Computed values

According to r2SCAN, AlS3Y4 in Cmmm, No. 65 has a density of states at the Fermi level of 0.37 per eV per atom.
According to r2SCAN, Ce2UOs3 in R-3m has a density of states at the Fermi level of 1.03 per eV per atom.
At the r2SCAN level, Ba3In2Rh in C2/c, No. 15 shows a density of states at the Fermi level of 0.63 per eV per atom.
According to r2SCAN, Hg3SnH4 in P-1 has a density of states at the Fermi level of 0.13 per eV per atom.
According to r2SCAN, CaLaSi in Pnma, No. 62 has a density of states at the Fermi level of 0.28 per eV per atom.
At the r2SCAN level, Cu6AuZn5 in Immm shows a density of states at the Fermi level of 0.26 per eV per atom.
According to r2SCAN, Cd2Dy in P6/mmm, No. 191 has a density of states at the Fermi level of 0.65 per eV per atom.
According to r2SCAN, IrNi2Ru2 in P21/m, No. 11 has a density of states at the Fermi level of 1.20 per eV per atom.
According to r2SCAN, B4Rh4Tb in P42/nmc, No. 137 has a density of states at the Fermi level of 0.48 per eV per atom.
At the r2SCAN level, MgPd12Sc3 in P4/mmm, No. 123 shows a density of states at the Fermi level of 0.71 per eV per atom.
According to r²SCAN+rVV10, Ag3P2S8 in P-3m1 has a density of states at the Fermi level of 0.20 per eV per atom.
According to r2SCAN, CuNiSn in P42/mmc, No. 131 has a density of states at the Fermi level of 0.40 per eV per atom.
At the r2SCAN level, C15b-type Cu4InYb shows a density of states at the Fermi level of 0.65 per eV per atom.
At the r2SCAN level, IrY2 in Pnma, No. 62 shows a density of states at the Fermi level of 1.00 per eV per atom.
At the r2SCAN level, Co6PtY12 in Im-3, No. 204 shows a density of states at the Fermi level of 0.83 per eV per atom.
At the r2SCAN level, NbPPd5 in P4/mmm, No. 123 shows a density of states at the Fermi level of 0.68 per eV per atom.
At the r2SCAN level, Ba3In4 in Immm, No. 71 shows a density of states at the Fermi level of 0.13 per eV per atom.
According to r2SCAN, Er2Co12P7 in P-6 has a density of states at the Fermi level of 0.39 per eV per atom.
According to r2SCAN, Ga2La3Pd4 in C2/m, No. 12 has a density of states at the Fermi level of 0.75 per eV per atom.
At the r2SCAN level, Ga2NdNi in Cmmm, No. 65 shows a density of states at the Fermi level of 0.56 per eV per atom.
At the r2SCAN level, NdNi2Bi2 in P4/nmm shows a density of states at the Fermi level of 0.43 per eV per atom.
At the r2SCAN level, Au4ScZn6 in P-6m2, No. 187 shows a density of states at the Fermi level of 0.38 per eV per atom.
According to r2SCAN, NTiV2 in P4/nmm, No. 129 has a density of states at the Fermi level of 0.62 per eV per atom.
At the r²SCAN+rVV10 level, Se4TaW in P-6m2, No. 187 shows a density of states at the Fermi level of 0.25 per eV per atom.